DFT results

| formula | space group | method | wavelength at the reflectance minimum [nm] | R_min at the reflectivity dip [%] |
|---|---|---|---|---|
| AlY3N | Pm-3m | r²SCAN | 500 | 49 |
| Ca3Mg2In4 | C2/m | r²SCAN | 400 | 57 |
| Ni2RbF6 | Fd-3m | r2SCAN+U | 680 | 0.0 |
| Cu2AsS4 | I-42m | r²SCAN | 530 | 16 |
| InAuNiZr | F-43m | r²SCAN | 610 | 41 |
| TiGa3 | Pm-3m | r²SCAN | 420 | 46 |
| Nb3WMo4 | P4/mmm | r²SCAN | 550 | 53 |
| Re2N | P6_3/mmc | r²SCAN | 390 | 47 |
| CuLaP | P-6m2 | r²SCAN | 420 | 36 |
| InSb2Te | P4/mmm | r2SCAN+rVV10 | 530 | 66 |
| SnAu4La2Sb | P-3m1 | r²SCAN | 510 | 45 |
| ZnIr2Ti | Fm-3m | r²SCAN | 470 | 43 |
| Hf5Rh6Pd | Immm | r²SCAN | 440 | 43 |
| TaRu3 | P63/mmc | r²SCAN | 480 | 58 |
| Zn3CaBa2Ge4 | P-4m2 | r²SCAN | 520 | 44 |
| SrMgAgZn | R3m | r²SCAN | 400 | 45 |
| Zn2NiNb | P4/mmm | r²SCAN | 640 | 43 |
| Al5GaZn | P4/mmm | r²SCAN | 740 | 80 |
| ErNi2Al3 | P6/mmm | r²SCAN | 440 | 41 |
| TaTiS4 | C2/m | r2SCAN+rVV10 | 390 | 20 |
| SnPdMgSc | F-43m | r²SCAN | 520 | 33 |
| InHg2Li2 | P4/mbm | r²SCAN | 470 | 70 |
| Pd5PtAl6 | Immm | r²SCAN | 510 | 24 |
| Cu2Y2GeSi | P-6m2 | r²SCAN | 470 | 32 |
| LaCuAs2 | I4/mmm | r²SCAN | 480 | 41 |
| Rh2NiTi2 | Cmc2_1 | r²SCAN | 620 | 56 |
| Sr4Ag5Zn2 | P2/m | r²SCAN | 740 | 64 |
| Ga16Ni7Ti6 | Fm-3m | r²SCAN | 400 | 37 |